First-principles data

| Crystal | Symmetry | Theory | Result |
|---|---|---|---|
| SrMg6La5 | Immm | r²SCAN | conventional cell volume 773.2 Å³; number of atoms in the cell 24 |
| orthorhombic Re2NiSn | Ama2 | PET-OMat-S (machine-learned potential) | conventional cell volume (Z = 4) 247.8 Å³; volume per atom 15.48 Å³ |
| Ni3ZnC | Pm-3m | r²SCAN | conventional cell volume (Z = 1) 52.00 Å³ |
| monoclinic Ga12Te5SeS4 | P2/m | MACE-MPA-0 (machine-learned potential) | conventional cell volume 508.5 Å³; number of atoms in the cell 22 |
| triclinic C8H13Cl2N5O4Zn | P-1 | r2SCAN+rVV10 | conventional cell volume 654.7 Å³; number of formula units Z 2; volume per atom 9.920 Å³ |
| Hf2FePdP2 | P-4m2 | TPSS | conventional cell volume 98.94 Å³; number of formula units Z 1; volume per atom 16.49 Å³ |
| LaGaIrO6 | P-31c | r²SCAN | conventional cell volume (Z = 2) 238.7 Å³ |
| monoclinic PoCl | C2/m | r2SCAN+D3(BJ)-ATM | conventional cell volume (16 atoms) 499.9 Å³ |